{"compound": "Hg2Mn3O8", "space_group": "C2/m", "system": "at 300 K", "method": "r2SCAN+U", "100 × F_cubic/F_harmonic at classical thermal displacements": 14, "Γ_4ph as a percentage of Γ_total for heat-carrying phonons": 7, "percent of lattice heat conduction due to interband phonon tunneling": 6}
{"compound": "GaAsSeS3", "space_group": "P1", "system": "at T = 300 K", "method": "r2SCAN+rVV10", "100 × F_cubic/F_harmonic at classical thermal displacements": 17, "Γ_4ph as a percentage of Γ_total for heat-carrying phonons": 13, "percent of lattice heat conduction due to interband phonon tunneling": 1}
{"compound": "NaYRuH6", "space_group": "F-43m", "system": "at T = 300 K", "method": "DFT-r2SCAN", "100 × F_cubic/F_harmonic at classical thermal displacements": 19}
{"compound": "La2FeGaO6", "space_group": "P21/c", "system": "at T = 600 K", "method": "r2SCAN+U", "100 × F_cubic/F_harmonic at classical thermal displacements": 20, "Γ_4ph as a percentage of Γ_total for heat-carrying phonons": 11, "percent of lattice heat conduction due to interband phonon tunneling": 29}